When the (114) face of La₃Ag₄Si₄ in #71 (terminated by Si over Si and LaAg) is calculated with r2SCAN meta-GGA, the tensile surface stress averaged over directions is 0.6 N/m.
When the (101) face of ErRh₂Si₂ in #139 (terminated by half a layer of Er over Rh) is calculated with r2SCAN meta-GGA, the tensile surface stress averaged over directions is 0.3 N/m.
When the (100) surface of Sc3CuS in Cmcm (ending in Sc3CuS over Sc3CuS) is calculated with r2SCAN meta-GGA, the tensile surface stress averaged over directions is 0.9 N/m.
When the (112) surface of TiRhPtIn in I-4m2 (ending in TiRhPtIn over TiRhPtIn) is calculated with r2SCAN meta-GGA, the tensile surface stress averaged over directions is 2.9 N/m.
When the (01-18) face of Ge₃As₂Se₆ in #166 (terminated by Se over As) is calculated with r2SCAN+rVV10, the tensile surface stress averaged over directions is -0.4 N/m.
When the (10-1) face of Li₃Ba₂TaN₄ in #15 (terminated by Ba over N) is calculated with r2SCAN meta-GGA, the tensile surface stress averaged over directions is 2.0 N/m.
When the (101) face of NdRh₂Ge₂ in #139 (terminated by half a layer of Nd over Rh) is calculated with r2SCAN meta-GGA, the tensile surface stress averaged over directions is 0.3 N/m.